Calculations on rhombohedral La3MnPt8 in R3m with r2SCAN+SOC yield a μ₀M_spin of 0.24 T.
Calculations on tetragonal Ni9ZnSi2 in P4/mmm with r2SCAN+SOC yield a μ₀M_spin of 0.21 T.